Calculated properties

Q: What does HSE06 give for LaCu2BiO2Te2 (space group P4mm)?
A: The cell volume V (Z = 1) is 160.4 Å³ and the volume per atom is 20.04 Å³.